hexagonal TiNbGe (space group P-62m, no. 189) by r²SCAN => wavelength of the reflectance dip 440 nm, reflectance at the dip minimum 41 %
orthorhombic TiNi5 (space group Cmmm, no. 65) by SevenNet-l3i5 (machine-learned potential) => lowest optical phonon frequency at Γ (imaginary shown as negative) 157.2 cm^-1